Computed values

SnGe3S4 (Pm) was studied in r²SCAN+rVV10, where its ΔEf equals -0.33 eV atom⁻¹. Within r²SCAN+rVV10, K2ZnSnTe4 (I-42m) is found to have a ΔEf of -0.77 eV atom⁻¹. Within r²SCAN+rVV10, Ca2C3 (C2/m) is found to have a ΔEf of -0.30 eV atom⁻¹. rhombohedral TlPbBr3 (R3c) was studied in r²SCAN+rVV10, where its ΔEf equals -0.97 eV atom⁻¹. Within PET-OMat-S (machine-learned potential), tetragonal TaRu (P4/nmm) is found to have a ΔEf of -0.17 eV atom⁻¹. monoclinic Ba2AsN2 (C2/m) was studied in r²SCAN+rVV10, where its ΔEf equals -0.89 eV atom⁻¹. orthorhombic SrCrRhO4 (Pnma) was studied in r2SCAN, where its ΔEf equals -2.11 eV atom⁻¹. monoclinic FePtCu (P2_1/m) was studied in r2SCAN, where its ΔEf equals -0.17 eV atom⁻¹.